Calculations on glassy TiZr (atomic ratio Ti:Zr = 53:47) with DFT-r2SCAN (remark: a learned potential made the glass; some cells are partly ordered) yield a KG electrical resistivity at 300 K of 165 micro-ohm cm. With DFT-r2SCAN, we obtain for glassy MoNi (atomic ratio Mo:Ni = 72:28) (remark: a learned potential made the glass) a KG electrical resistivity at 300 K of 106 micro-ohm cm.